DFT results

* YCuO<sub>3</sub> (Pbcm, No. 57), p-type conduction: r2SCAN+SOC (remark: The undoped crystal's own electrons and holes change the coefficient by 10 μV/K or more up to 10¹⁸ per cm³ at 900 K, and the second set's often at heavier doping and lower temperature too. Those values hang on the gap, and on giving electrons and holes the same relaxation time. r2SCAN usually makes a gap too narrow) thermopower at 600 K for a doping level of 1e+18 cm⁻³ 735 μV K⁻¹, thermopower at 600 K for a doping level of 1e+19 cm⁻³ 537 μV K⁻¹, thermopower at 600 K for a doping level of 1e+20 cm⁻³ 342 μV K⁻¹, thermopower at 600 K for a doping level of 1e+21 cm⁻³ 164 μV K⁻¹
* BiZnIn<sub>2</sub>O<sub>6</sub> (R3, No. 146): r2SCAN shifted to the HSE06 gap n<sub>o</sub>(589 nm) 2.26, c-axis refractive index at 589 nm 2.01
* AcCuF6 (R-3m): PBEsol (remark: not the ground state) net spin moment 0.2 μB per atom
* Co<sub>4</sub>Pd (R-3m, No. 166), (11-20) slab, 5.1 Å film: PBEsol E<sub>vac</sub> − E<sub>F</sub> 4.5 eV